Simulation summary

Within HSE, BaRh$_{2}$Sn in No. 166 is found to have a formation energy of -0.60 eV per atom. Within RPA@r2SCAN, VMn$_{2}$ in No. 227 is found to have a formation energy of -0.08 eV per atom. Within r2SCAN+U, K$_{2}$BaMnV$_{2}$O$_{8}$ in No. 164 is found to have a formation energy of -2.60 eV per atom. ZrTi3Se8 in R-3m was studied in DFT-LDA, where its formation energy equals -1.17 eV per atom. Within r²SCAN, MnRh$_{4}$ in No. 87 (remark: not the ground state) is found to have a formation energy of -0.16 eV per atom. Within r2SCAN-L, K$_{3}$Ta$_{2}$AsSe$_{11}$ in No. 9 is found to have a formation energy of -0.82 eV per atom. HfZr3As2P2 in P3m1 was studied in r²SCAN, where its formation energy equals -1.46 eV per atom. Ni$_{2}$Se$_{3}$ in No. 166 was studied in DFT-LDA (remark: doubtful: it includes the strain energy of another functional's geometry), where its formation energy equals -0.27 eV per atom. HfZrMoRh in No. 99 was studied in r²SCAN, where its formation energy equals -0.50 eV per atom. Fe$_{4}$Co$_{3}$ in No. 166 was studied in GGA-PBEsol, where its formation energy equals -0.02 eV per atom. BaSr$_{3}$Zr$_{4}$O$_{12}$ in No. 107 was studied in r2SCANh, where its formation energy equals -3.59 eV per atom. Within r²SCAN, MoCr2Al in Fm-3m (remark: doubtful) is found to have a formation energy of -0.08 eV per atom. Mn$_{3}$Pt in No. 194 was studied in SCAN+rVV10 (remark: doubtful: it includes the strain energy of another functional's geometry), where its formation energy equals -0.03 eV per atom. C$_{16}$H$_{16}$ in No. 118 was studied in r2SCAN+rVV10, where its formation energy equals -0.01 eV per atom. Within r²SCAN, Co$_{3}$NiAl$_{4}$ in No. 123 is found to have a formation energy of -0.57 eV per atom. Within r²SCAN, HfZrGe in No. 129 is found to have a formation energy of -0.64 eV per atom. TaPt$_{6}$Pb in No. 123 was studied in TM, where its formation energy equals -0.40 eV per atom. Within r²SCAN, NaScGeBr$_{3}$Cl$_{3}$ in No. 1 is found to have a formation energy of -1.71 eV per atom. UPtGa in No. 189 was studied in r²SCAN, where its formation energy equals -0.85 eV per atom. Within r²SCAN, CsPt$_{8}$Si$_{8}$ in No. 83 is found to have a formation energy of -0.64 eV per atom. LiCrS$_{2}$ in No. 164 was studied in r²SCAN, where its formation energy equals -1.30 eV per atom. Within r²SCAN, Gd2O3 in R-3c is found to have a formation energy of -3.67 eV per atom. Measurements on Gd2O3 (phase not stated) find a formation enthalpy of -3.7635 eV/atom (from heat of combustion of Gd metal). Mn3Co4Ga in P4/mmm was studied in SOGGA, where its formation energy equals -0.11 eV per atom. Within r²SCAN, matlockite-type SrClF in P4/nmm is found to have a formation energy of -3.61 eV per atom.